crystal  space group  method  remark  bulk over shear modulus  longitudinal sound speed [km/s]  transverse sound speed [km/s]  mean sound speed [km/s]  Debye temperature [K]  minimum lattice thermal conductivity [W/(m K)]
SrCa2BiP  P4/mmm  r2SCAN+rVV10  -  1.36  4.34  2.65  2.92  270  0.52
TiNb8  I4/mmm  r²SCAN  metallic, and in good metals electrons carry most of the heat  6.21  4.99  1.82  2.06  235  0.70
C15H14Cl2CuN6O2  P-1  r2SCAN+rVV10  -  2.77  3.52  1.74  1.95  265  0.81
BaMgCuSn2  I-4m2  r²SCAN  metallic, and in good metals electrons carry most of the heat  1.69  3.87  2.22  2.47  247  0.52